Task: estimate the r2SCAN result for CsK2InO3 [C2/m, No. 12].
Answer: nearest neighbours (In–O) 2.04 Å, nearest neighbours (K–O) 2.56 Å and nearest neighbours (Cs–O) 2.89 Å

Task: estimate the r2SCAN+U result for Rb2CuV2O4(PO4)2 [P2_1/c, No. 14].
Answer: nearest neighbours (P–O) 1.52 Å, nearest neighbours (V–O) 1.62 Å, nearest neighbours (Cu–O) 1.92 Å and nearest neighbours (Rb–O) 2.86 Å

Q: What does r2SCAN+U give for Ba2CoB6O12 [R-3]?
A: The nearest neighbours (B–O) is 1.32 Å, the nearest neighbours (Co–O) is 2.15 Å and the nearest neighbours (Ba–O) is 2.74 Å.

Q: What does r2SCAN+U give for Fe2ScF9 [P-3m1]?
A: The nearest neighbours (Fe–F) is 1.93 Å and the nearest neighbours (Sc–F) is 2.01 Å.

Q: What does r2SCAN+rVV10 give for CsRbOsO4 [I-4, No. 82]?
A: The nearest neighbours (Os–O) is 1.77 Å, the nearest neighbours (Rb–O) is 2.79 Å and the nearest neighbours (Cs–O) is 2.98 Å.

Q: What does r2SCAN give for YSiO [R-3m]?
A: The nearest neighbours (Y–O) is 2.25 Å and the nearest neighbours (Si–Si) is 2.39 Å.

Q: What does r2SCAN+rVV10 give for CH6Cl5Hg2N3 [C2221]?
A: The nearest neighbours (N–H) is 1.01 Å, the nearest neighbours (C–N) is 1.33 Å and the nearest neighbours (Hg–Cl) is 2.34 Å.

Task: estimate the r2SCAN+rVV10 result for C13H17NO4S [P2_1, No. 4].
Answer: nearest neighbours (H–N) 1.02 Å, nearest neighbours (C–H) 1.08 Å, nearest neighbours (C–O) 1.37 Å, nearest neighbours (C–C) 1.39 Å, nearest neighbours (O–S) 1.43 Å and nearest neighbours (C–N) 1.46 Å

Task: estimate the r2SCAN+rVV10 result for LiTlYBr5 [C2/c, No. 15].
Answer: nearest neighbours (Li–Br) 2.48 Å, nearest neighbours (Y–Br) 2.78 Å and nearest neighbours (Tl–Br) 3.24 Å

Q: What does r2SCAN give for Co3RhIr12 [P4/mmm, No. 123]?
A: The nearest neighbours (Co–Ir) is 2.67 Å, the nearest neighbours (Ir–Ir) is 2.68 Å and the nearest neighbours (Rh–Ir) is 2.68 Å.

Q: What does r2SCAN give for YNi2B6 [Immm, No. 71]?
A: The nearest neighbours (B–B) is 1.69 Å, the nearest neighbours (Ni–B) is 2.05 Å and the nearest neighbours (Y–B) is 2.68 Å.

Task: estimate the r2SCAN result for Tb3GaO6 [Cmc2_1, No. 36].
Answer: nearest neighbours (Ga–O) 1.84 Å and nearest neighbours (Tb–O) 2.21 Å

Q: What does r2SCAN+rVV10 give for TlCeAlS4 [P21/m]?
A: The nearest neighbours (Al–S) is 2.21 Å, the nearest neighbours (Ce–S) is 2.74 Å and the nearest neighbours (Tl–S) is 3.08 Å.

Task: estimate the r2SCAN+rVV10 result for In2Te [P-3m1, No. 164].
Answer: nearest neighbours (In–Te) 3.11 Å

Q: What does r2SCAN give for Pd5AgTe [P4/mmm, No. 123]?
A: The nearest neighbours (Pd–Te) is 2.65 Å, the nearest neighbours (Pd–Ag) is 2.82 Å and the nearest neighbours (Pd–Pd) is 2.82 Å.

Task: estimate the r2SCAN result for HfZrPd3 [C2/m, No. 12].
Answer: nearest neighbours (Hf–Pd) 2.70 Å and nearest neighbours (Zr–Pd) 2.75 Å